r²SCAN+rVV10 predicts that Ni11 O25 Sr4 in No. 2 has a unit-cell volume (80 atoms) of 912.8 Å³. SevenNet-0 (machine-learned potential) predicts that Au1 Ga1 Mg1 in No. 189 has a unit-cell volume (Z = 3) of 162.6 Å³. MACE-MPA-0 (machine-learned potential) gives Hf2 Li1 in No. 139 (remark: doubtful: it relaxed to a cell whose proportions differ from the given one's by over 8%) a unit-cell volume (6 atoms) of 131.6 Å³. PBEsol predicts that Ge2 Ni2 Th1 in No. 129 has a unit-cell volume (10 atoms) of 162.4 Å³. r²SCAN+rVV10 predicts that Ho4 In1 Se2 in No. 63 has a unit-cell volume (Z = 4) of 730.2 Å³. r2SCAN gives Si1 Ta3 in No. 82 a unit-cell volume of 538.1 Å³ and a number of formula units Z of 8. PBEsol gives Hg1 N1 O3 in No. 160 a unit-cell volume (hexagonal axes) of 205.7 Å³ and a number of formula units Z of 3. PBEsol predicts that B2 Be1 Mg2 O6 in No. 34 has a unit-cell volume of 185.3 Å³ and a number of formula units Z of 2.